First-principles data

- CuGa3As2Se2 in No. 115: HSE06 unit-cell volume (Z = 1) 180.5 Å³
- Sr2IrN2 in No. 139: PET-MAD-S 1.6 (machine-learned potential) unit-cell volume 192.5 Å³, number of atoms in the cell 10
- Rb3Ac2PuSe6 in No. 12: r2SCAN+rVV10 unit-cell volume 829.2 Å³, number of atoms in the cell 24
- Li2SrSiSe4 in I-42m: r2SCAN unit-cell volume (Z = 2) 379.5 Å³